First-principles data

2H-AuAlO2 (P63/mmc), at 300 K by DFT-r2SCAN → cubic force at classical thermal amplitudes (% of harmonic) 15, percent of heat-carrying phonon scattering due to four-phonon processes 11, percentage of lattice thermal conductivity from wave-like tunnelling 1
AuRh2Y6Te3 (C2/m, No. 12) by r2SCAN+rVV10 → bare intraband plasma frequency ħω_p 2.86 eV, smallest principal value of unscreened ħω_p 2.60 eV, energy of the lowest-lying plasmon 14.15 eV, solar absorptivity of the opaque material 56 %, daylight transmittance of a 10 nm film 46 %, hyperbolic window width 0.00 eV
Fm-3m HfN(100) on I-42d AgInTe2(001) by r2SCAN+rVV10 → shortest interatomic distance across the interface 2.92 Å, interface dipole Δ -3.53 eV
FeYSr2O6 (P21/c, No. 14) by r2SCAN+U → G 65 GPa, Young's modulus 170 GPa